When a complex of a carbon dopant on a nitrogen site and a calcium dopant on an aluminum site in wurtzite AlN is calculated with HSE06, the metastable trap level Et − Ev (2+/3+) is 1.06 eV, the metastable trap depth Ec − Et (2+/3+) is 4.54 eV, the metastable trap level Et − Ev (+/2+) is 1.19 eV, the metastable trap depth Ec − Et (+/2+) is 4.41 eV, the metastable trap level Et − Ev (0/+) is 0.49 eV and the metastable trap depth Ec − Et (0/+) is 5.11 eV.